hexagonal SrZnSn (P$\bar{6}$m2, no. 187) by MACE-MPA-0 (machine-learned potential) -> enthalpy of formation -0.50 eV/atom
cubic Ge(111) with a hexagonal CdS(10$\bar{1}$0) overlayer by r2SCAN+rVV10 -> interfacial work of separation 1.25 J m⁻², shortest distance across the interface 2.38 Å, dipole-induced potential shift at the interface -0.152 eV
monoclinic Tl$_4$SeIF (P2$_1$/m, no. 11) by r2SCAN+rVV10 -> V$_{zz}$ at the Se nucleus 2.55 ×10²¹ V/m², quadrupole asymmetry parameter for selenium 0.68, V$_{zz}$ at the I nucleus 4.53 ×10²¹ V/m², quadrupole asymmetry parameter for iodine 0.29, magnitude of C$_Q$(I) 75.4 MHz, highest pure quadrupole resonance frequency of iodine 22.2 MHz
tetragonal Ta$_3$MoW$_4$ (P4/mmm, no. 123) by WC -> calculated VBM–CBM gap 0.00 eV